Calculated properties

CdCu₂GeSe₃S (No. 8) / r2SCAN+SOC (remark: The undoped crystal's own electrons and holes change the coefficient by 10 μV/K or more up to 10¹⁹ per cm³ at 600 K and up to 10²⁰ at 900 K, and the second set's often at heavier doping and lower temperature too. Those values, of which some even have their sign reversed, hang on the gap, and on giving electrons and holes the same relaxation time. r2SCAN usually makes a gap too narrow. HSE06 gives these bands a gap of 0.97 eV) / thermoelectric power of the undoped crystal at room temperature -366 uV/K / thermoelectric power of the undoped crystal at 600 K -171 uV/K / thermoelectric power of the undoped crystal at 900 K -116 uV/K